Calculated properties

Ba2RhN2 (I4/mmm) by r²SCAN -> ωp 1.33 eV, √⟨v_F²⟩ 1.49 ×10⁵ m/s, interconnect figure of merit ρλ 47.4 ×10⁻¹⁶ Ω m², minimum plasma frequency 1.28 eV, maximum plasma energy ħω_p 1.43 eV, resistivity scaling figure of merit ρλ for the best axis 44.9 ×10⁻¹⁶ Ω m²
NiIr3 (I4/mmm) by r²SCAN -> ωp 5.52 eV, √⟨v_F²⟩ 4.31 ×10⁵ m/s, interconnect figure of merit ρλ 7.68 ×10⁻¹⁶ Ω m², minimum plasma frequency 4.28 eV, maximum plasma energy ħω_p 6.04 eV, resistivity scaling figure of merit ρλ for the best axis 6.54 ×10⁻¹⁶ Ω m²
Hf3AuN (Cmcm) by r²SCAN -> ωp 3.46 eV, √⟨v_F²⟩ 3.76 ×10⁵ m/s, interconnect figure of merit ρλ 16.6 ×10⁻¹⁶ Ω m², minimum plasma frequency 2.75 eV, maximum plasma energy ħω_p 4.31 eV, resistivity scaling figure of merit ρλ for the best axis 11.9 ×10⁻¹⁶ Ω m²
Mg2Rh3Ge2 (R3m) by r²SCAN -> ωp 4.78 eV, √⟨v_F²⟩ 4.92 ×10⁵ m/s, interconnect figure of merit ρλ 11.6 ×10⁻¹⁶ Ω m², minimum plasma frequency 3.63 eV, maximum plasma energy ħω_p 5.26 eV, resistivity scaling figure of merit ρλ for the best axis 9.49 ×10⁻¹⁶ Ω m²
YCu2Au4Al (R-3m) by r²SCAN -> ωp 5.84 eV, √⟨v_F²⟩ 7.79 ×10⁵ m/s, interconnect figure of merit ρλ 12.0 ×10⁻¹⁶ Ω m², minimum plasma frequency 4.82 eV, maximum plasma energy ħω_p 6.29 eV, resistivity scaling figure of merit ρλ for the best axis 10.7 ×10⁻¹⁶ Ω m²
ScCo2RhC (P4/mmm) by r²SCAN -> ωp 1.35 eV, √⟨v_F²⟩ 2.19 ×10⁵ m/s, interconnect figure of merit ρλ 66.1 ×10⁻¹⁶ Ω m², minimum plasma frequency 1.25 eV, maximum plasma energy ħω_p 1.40 eV, resistivity scaling figure of merit ρλ for the best axis 60.5 ×10⁻¹⁶ Ω m²
FeNi6Ag (P4/mmm) by r²SCAN -> ωp 6.14 eV, √⟨v_F²⟩ 4.67 ×10⁵ m/s, interconnect figure of merit ρλ 8.21 ×10⁻¹⁶ Ω m², minimum plasma frequency 5.96 eV, maximum plasma energy ħω_p 6.23 eV, resistivity scaling figure of merit ρλ for the best axis 7.70 ×10⁻¹⁶ Ω m²
Y2Pd3AgSn4 (P-4m2) by r²SCAN -> ωp 4.99 eV, √⟨v_F²⟩ 7.19 ×10⁵ m/s, interconnect figure of merit ρλ 14.7 ×10⁻¹⁶ Ω m², minimum plasma frequency 4.56 eV, maximum plasma energy ħω_p 5.19 eV, resistivity scaling figure of merit ρλ for the best axis 13.6 ×10⁻¹⁶ Ω m²
BaIrAs (P213) by r²SCAN+rVV10 -> ωp 2.44 eV, √⟨v_F²⟩ 4.72 ×10⁵ m/s, interconnect figure of merit ρλ 40.0 ×10⁻¹⁶ Ω m²
ZnIn6Sn (C2/m) by r²SCAN -> ωp 8.32 eV, √⟨v_F²⟩ 12.6 ×10⁵ m/s, interconnect figure of merit ρλ 9.36 ×10⁻¹⁶ Ω m², minimum plasma frequency 8.15 eV, maximum plasma energy ħω_p 8.55 eV, resistivity scaling figure of merit ρλ for the best axis 9.08 ×10⁻¹⁶ Ω m²
Mn4Co4GeSi3 (Pm) by r²SCAN -> ωp 2.93 eV, √⟨v_F²⟩ 4.86 ×10⁵ m/s, interconnect figure of merit ρλ 32.7 ×10⁻¹⁶ Ω m², minimum plasma frequency 2.72 eV, maximum plasma energy ħω_p 3.03 eV, resistivity scaling figure of merit ρλ for the best axis 29.2 ×10⁻¹⁶ Ω m²
ZrRh2Cu (Fm-3m) by r²SCAN -> ωp 4.37 eV, √⟨v_F²⟩ 3.78 ×10⁵ m/s, interconnect figure of merit ρλ 10.6 ×10⁻¹⁶ Ω m²